- Fe2CoPt2Ni3 in Pmmm: EAM (force field) Hill-averaged shear modulus GH 54.22 GPa, VRH Young's modulus 148.4 GPa, ν_VRH 0.369, longitudinal wave speed cL in a polycrystal 4.457 km/s, polycrystalline transverse sound velocity 2.033 km/s, θD from the mean sound velocity 300.9 K
- AlSiS₃ in P3̄1m, #162: MPB, on r2SCAN+rVV10 with the gap of HSE06 shortest anomalous-dispersion wavelength λ_min of a waveguide 628 nm
- Pd₃Pt₃Cu₂ in Pmmm, #47: DFT-r2SCAN electronic density of states at the Fermi level N(EF) 0.89 per eV per atom
- SrAu₂GaGe in P4/nmm, #129: DFT-r2SCAN per-atom electron population of the occupied Au(5d) states 9.6, mean energy of the filled gold 5d states measured from the Fermi level -5.09 eV, per-atom electron population of the occupied Ga(4s) states 1.4, mean energy of the filled gallium 4s states measured from the Fermi level -6.32 eV, per-atom electron population of the occupied Ga(4p) states 2.4, mean energy of the filled gallium 4p states measured from the Fermi level -3.09 eV
- ordered Mg₀.₅Zn₀.₅Se in P3m1, #156, substitutional F on the Se site, 1b site (1/3, 2/3, 0.13), under the growth conditions most favorable for the defect: r2SCAN+rVV10 with HSE06 band edges defect formation energy at the valence band maximum (q = +1) -0.51 eV, defect formation energy at the valence band maximum (q = 0) 2.08 eV, defect formation energy at the valence band maximum (q = -1) 4.42 eV
- Cu₄Al₃ in Immm, #71: optPBE-vdW (remark: doubtful: it includes the strain energy of another functional's geometry) E_form -0.14 eV atom⁻¹
- HfCu₄Zn₅ in P4/mmm, #123: DFT-r2SCAN shear modulus of elasticity 36.9 GPa, Young's modulus 101 GPa, lateral contraction ratio ν 0.37, density 9.35 g/cm3, modulus of hydrostatic compression 130 GPa, universal anisotropy index A^U 14
- CuInTiSe₂S in Cmcm, #63: DFT-r2SCAN Cu 3d PDOS at EF (states/eV/Cu atom) 0.012, In 5s PDOS at EF (states/eV/In atom) 0.020, In 5p PDOS at EF (states/eV/In atom) 0.005, Ti 3d PDOS at EF (states/eV/Ti atom) 0.21, Se 4p PDOS at EF (states/eV/Se atom) 0.024, S 3p PDOS at EF (states/eV/S atom) 0.016
- D03 Fe₃Co in Fm3̄m, #225: DFT-r2SCAN (remark: metallic, and in good metals electrons carry most of the heat) electronic thermal conductivity at 300 K from the Wiedemann–Franz law (PBEsol) 130 W m⁻¹ K⁻¹, ratio of bulk to shear moduli (K/G) 2.02, longitudinal wave velocity 6.39 km/s, shear sound velocity 3.49 km/s, average sound velocity 3.89 km/s, Debye temperature TD 515 K, theoretical minimum κL 1.5 W m⁻¹ K⁻¹
- Al₄BAs₅ in R3m, #160: rev-vdW-DF2 E_form -0.29 eV atom⁻¹
- YRhZn4 in F-43m: DFT-r2SCAN ratio of bulk to shear moduli (K/G) 1.87, longitudinal wave velocity 5.02 km/s, shear sound velocity 2.80 km/s, average sound velocity 3.12 km/s, Debye temperature TD 373 K, theoretical minimum κL 0.95 W m⁻¹ K⁻¹
- CdAu₂O₄ in I4₁/amd, #141: Boltzmann equation in the hybrid HSE06 wave-like tunneling fraction of κL at 300 K from the Boltzmann transport equation with HSE06 3.52 %, HSE06 Boltzmann-transport lattice thermal conductivity anisotropy (highest/lowest direction) at 300 K 11.22, lattice contribution to the thermal conductivity at 300 K, minimized over direction (Boltzmann equation, HSE06 hybrid functional) 1.74 W m⁻¹ K⁻¹, mean relative phonon linewidth at 300 K (HSE06) 1.6 %, average lattice thermal conductivity at 300 K (HSE06) 13.61 W m⁻¹ K⁻¹
- weberite-type La3TaO7 in Cmcm: DFT-r2SCAN compression modulus 149 GPa
- Ni₂Pd₂Si in Cmmm, #65, 1:1 superlattice: DFT-r2SCAN mean density of states in a window of roughly ±0.4 eV centred on EF 0.706 states/eV per atom
- In₂SiTe in I4̄2d, #122: AMSET without the carriers' screening of phonons (r2SCAN's bands fitted to HSE06's, with spin-orbit coupling) polar optical phonon (POP) fraction of intrinsic hole scattering at 900 K 89 %, AMSET p-type PF_best/PF_worst at 900 K and the optimal doping for the best axis 1.1, doping-optimised p-type AMSET power factor along the most favourable axis at 900 K 33.8 μW/(cm K²), AMSET electrical conductivity at 900 K for a hole concentration of 10¹⁹ cm⁻³ 60 S/cm, μh (p = 10¹⁹ cm⁻³, 900 K, AMSET) 38 cm2/V·s
- ordered FrCs₀.₅K₁.₅Cl₃ in C2/m, #12, keeping the Fr₂CsK₃Br₆ lattice: DFT-PBEsol εs 9.8
- amorphous TiO2, Sb on Ti's site: DFT-HSE06 (remark: this method missed its lab check; a learned potential made the glass) σ[ε_vert(0→+1) − E_VBM] over sites 0.21 eV, σ[ε_vert(0→-1) − E_VBM] over sites 0.15 eV, σ[ε_vert(-1→0) − E_VBM] over sites 0.21 eV
- LiMnAs₂O₇ in P1, #1: r2SCAN+U Curie–Weiss θ -14 K
- Sn2PbSi5 in P-42m, -2.25% uniaxial strain along [001], other dimensions held: DFT-r2SCAN minimum optical phonon frequency ω_min at the Γ point (imaginary modes negative) 57.36 cm^-1
- ordered Sr₀.₅Ca₀.₅S in P6₃/mmc, #194: r2SCAN+rVV10 shifted to the HSE06 gap direct optical absorption onset E_onset at 1 μm⁻¹ 3.89 eV, theoretical absorption onset relative to the band gap 0.70 eV, direct optical absorption onset E_onset at 10 μm⁻¹ 4.11 eV, α at 589 nm (direct transitions only) 0.00 per μm, limiting efficiency of a 0.5-micrometre-thick solar cell based on the direct absorption spectrum 0.1 %
- TaNbRh2 in P4/mmm: DFT-r2SCAN main component Vzz of the EFG tensor at Ta -2.46 ×10²¹ V/m², EFG asymmetry (Ta) 0.00, magnitude of e²qQ/h at the Ta site 188 MHz, frequency of the uppermost Ta NQR line 40.4 MHz, main component Vzz of the EFG tensor at Nb -0.44 ×10²¹ V/m², EFG asymmetry (Nb) 0.00
- Y₄MgV₃O₁₂ in P1̄, #2: r2SCAN+U shear modulus of elasticity 91.5 GPa, Young's modulus 236 GPa, lateral contraction ratio ν 0.29, density 5.38 g/cm3, modulus of hydrostatic compression 184 GPa, universal anisotropy index A^U 0.11
- Rb2K2IrO4 in C2/m: DFT-r2SCAN net magnetic moment μ 0.00 μ_B/atom
- TbTmGeI₂ in P3m1, #156: r2SCAN+rVV10 energy separation between the two highest valence bands 0.00 eV